Simulation summary

r2SCAN meta-GGA run on Pt1 Rh2 Ru2 [P-3m1, #164] finished: energy above the convex hull = 0.0 meV/atom, cohesive energy E_c = 5.86 eV per atom, electronic DOS g(E_F) = 0.95 per eV per atom, Sommerfeld constant without mass enhancement = 11.25 mJ/(mol K²), D_calc = 14.34 g/cm3, SOC-corrected formation energy = -0.031 eV per atom
r2SCAN meta-GGA run on Ag2Au3Zn2 [Immm] finished: energy above the convex hull = 66 meV/atom, cohesive energy E_c = 2.81 eV per atom, electronic DOS g(E_F) = 0.27 per eV per atom, Sommerfeld constant without mass enhancement = 4.41 mJ/(mol K²), D_calc = 13.32 g/cm3, SOC-corrected formation energy = -0.102 eV per atom
r2SCAN meta-GGA run on Co1 In1 Ru2 Sc4 [R-3m, #166] finished: energy above the convex hull = 65 meV/atom, cohesive energy E_c = 4.97 eV per atom, electronic DOS g(E_F) = 0.50 per eV per atom, Sommerfeld constant without mass enhancement = 9.44 mJ/(mol K²), D_calc = 6.58 g/cm3
r2SCAN meta-GGA run on Co4 Sn5 [P2_1/m, #11] finished: energy above the convex hull = 235 meV/atom, cohesive energy E_c = 3.68 eV per atom, electronic DOS g(E_F) = 0.31 per eV per atom, Sommerfeld constant without mass enhancement = 6.66 mJ/(mol K²), D_calc = 8.58 g/cm3, SOC-corrected formation energy = 0.237 eV per atom